Calculated properties

tetragonal Hf2Mn5AlB2 (space group P4/mbm, tetragonal) by r2SCAN meta-GGA => modulus of the Hf atomic spin moment with SO coupling 0.26 Bohr magnetons, modulus of the B atomic spin moment with SO coupling 0.18 Bohr magnetons, total spin magnetic moment with spin-orbit coupling 9.20 μB per formula unit
monoclinic MnTeO4 (space group P21/c, monoclinic) by r2SCAN+U => modulus of the Mn atomic spin moment with SO coupling 4.21 Bohr magnetons
rhombohedral Cr4PuSe8 (space group R-3m, rhombohedral) by r2SCAN meta-GGA => modulus of the Cr atomic spin moment with SO coupling 2.91 Bohr magnetons, modulus of the Pu atomic spin moment with SO coupling 4.37 Bohr magnetons, modulus of the Se atomic spin moment with SO coupling 0.15 Bohr magnetons, total spin magnetic moment with spin-orbit coupling 15.90 μB per formula unit
NbMoSn4 (space group I4/mcm) by r2SCAN meta-GGA => modulus of the Nb atomic spin moment with SO coupling 0.69 Bohr magnetons, modulus of the Mo atomic spin moment with SO coupling 0.16 Bohr magnetons
monoclinic Rb3CuHg2F9 (space group C2/m, monoclinic) by r2SCAN meta-GGA => modulus of the Cu atomic spin moment with SO coupling 0.75 Bohr magnetons
orthorhombic CuPt2RhO6 (space group Cmmm, orthorhombic) by r2SCAN meta-GGA => modulus of the Cu atomic spin moment with SO coupling 0.58 Bohr magnetons, modulus of the Rh atomic spin moment with SO coupling 0.31 Bohr magnetons, total spin magnetic moment with spin-orbit coupling 1.39 μB per formula unit
hexagonal Ti4GaSn (space group P-6m2, hexagonal) by r2SCAN meta-GGA => modulus of the Ti atomic spin moment with SO coupling 0.37 Bohr magnetons, total spin magnetic moment with spin-orbit coupling 0.82 μB per formula unit
orthorhombic Ba3CmSe7 (space group Imm2, orthorhombic) by r2SCAN+rVV10 => size of the spin moment μ_S per curium atom with spin-orbit interaction included 6.53 Bohr magnetons, total spin magnetic moment with spin-orbit coupling 5.89 μB per formula unit
rhombohedral Cs4LaU3Se8 (space group R-3m, rhombohedral) by r2SCAN+rVV10 => modulus of the U atomic spin moment with SO coupling 2.53 Bohr magnetons, total spin magnetic moment with spin-orbit coupling 8.66 μB per formula unit
tetragonal Tl2VCl5F (space group I4mm, tetragonal) by r2SCAN+U+rVV10 => modulus of the V atomic spin moment with SO coupling 0.76 Bohr magnetons
RbInPu2Br8 (space group P2/m) by r2SCAN+rVV10 => modulus of the Pu atomic spin moment with SO coupling 4.61 Bohr magnetons
TlCe2Se6 (space group Immm) by r2SCAN+rVV10 => modulus of the Ce atomic spin moment with SO coupling 0.56 Bohr magnetons, total spin magnetic moment with spin-orbit coupling 0.97 μB per formula unit
Mn2SnS4 (space group Cmmm) by r2SCAN meta-GGA => modulus of the Mn atomic spin moment with SO coupling 4.32 Bohr magnetons
monoclinic PbGa2UCl8 (space group P2/m, monoclinic) by r2SCAN+rVV10 => modulus of the U atomic spin moment with SO coupling 1.76 Bohr magnetons, total spin magnetic moment with spin-orbit coupling 1.90 μB per formula unit
KScPuCl6 (space group P-31c) by r2SCAN+U => modulus of the Sc atomic spin moment with SO coupling 0.20 Bohr magnetons, modulus of the Pu atomic spin moment with SO coupling 5.14 Bohr magnetons, total spin magnetic moment with spin-orbit coupling 5.86 μB per formula unit
CuTiTe2 (space group P21/m) by r2SCAN meta-GGA => modulus of the Ti atomic spin moment with SO coupling 0.91 Bohr magnetons, total spin magnetic moment with spin-orbit coupling 1.02 μB per formula unit
BaMgMnTe3 (space group Cmcm) by r2SCAN+rVV10 => modulus of the Mn atomic spin moment with SO coupling 4.24 Bohr magnetons
Ni2RhIr (space group I-4m2) by r2SCAN meta-GGA => modulus of the Ni atomic spin moment with SO coupling 0.29 Bohr magnetons
hexagonal Ba2EuI6 (space group P-62m, hexagonal) by r2SCAN+rVV10 => modulus of the Eu atomic spin moment with SO coupling 6.93 Bohr magnetons, total spin magnetic moment with spin-orbit coupling 6.98 μB per formula unit
trigonal Cs2Ce2TeS3 (space group P3m1, trigonal) by r2SCAN+rVV10 => modulus of the Ce atomic spin moment with SO coupling 0.98 Bohr magnetons, total spin magnetic moment with spin-orbit coupling 1.97 μB per formula unit
monoclinic Li4MnHfO6 (space group C2, monoclinic) by r2SCAN+U => modulus of the Mn atomic spin moment with SO coupling 2.63 Bohr magnetons, total spin magnetic moment with spin-orbit coupling 3.00 μB per formula unit
trigonal LaYNpO6 (space group P-31c, trigonal) by r2SCAN+U => modulus of the Np atomic spin moment with SO coupling 0.97 Bohr magnetons, total spin magnetic moment with spin-orbit coupling 0.94 μB per formula unit
orthorhombic NpZr2F11 (space group Ibam, orthorhombic) by r2SCAN+U => modulus of the Np atomic spin moment with SO coupling 3.39 Bohr magnetons, total spin magnetic moment with spin-orbit coupling 3.89 μB per formula unit
monoclinic Rb2UI2Br4 (space group C2/m, monoclinic) by r2SCAN+U => modulus of the U atomic spin moment with SO coupling 1.86 Bohr magnetons, total spin magnetic moment with spin-orbit coupling 1.91 μB per formula unit
trigonal SrEuAg2Sb2 (space group P-3m1, trigonal) by r2SCAN+rVV10 => modulus of the Eu atomic spin moment with SO coupling 6.87 Bohr magnetons
monoclinic Hf4CoAuP2 (space group Pm, monoclinic) by r2SCAN meta-GGA => modulus of the Co atomic spin moment with SO coupling 0.30 Bohr magnetons
monoclinic Na2ThPa2Te6 (space group C2/m, monoclinic) by r2SCAN+rVV10 => modulus of the Th atomic spin moment with SO coupling 0.18 Bohr magnetons, modulus of the Pa atomic spin moment with SO coupling 1.25 Bohr magnetons
monoclinic LaCoSn (space group C2/m, monoclinic) by r2SCAN meta-GGA => modulus of the Co atomic spin moment with SO coupling 0.77 Bohr magnetons
trigonal LiCaUBr6 (space group P-31c, trigonal) by r2SCAN+U => modulus of the U atomic spin moment with SO coupling 2.68 Bohr magnetons, total spin magnetic moment with spin-orbit coupling 2.90 μB per formula unit
FePd6Au5 (space group Cmmm) by r2SCAN meta-GGA => modulus of the Fe atomic spin moment with SO coupling 3.64 Bohr magnetons, modulus of the Pd atomic spin moment with SO coupling 0.17 Bohr magnetons, total spin magnetic moment with spin-orbit coupling 4.66 μB per formula unit
orthorhombic NbNi5Pt6 (space group Cmmm, orthorhombic) by r2SCAN meta-GGA => modulus of the Pt atomic spin moment with SO coupling 0.18 Bohr magnetons, total spin magnetic moment with spin-orbit coupling 4.44 μB per formula unit
monoclinic Rb2CdPuSe4 (space group P2/m, monoclinic) by r2SCAN+rVV10 => modulus of the Pu atomic spin moment with SO coupling 3.95 Bohr magnetons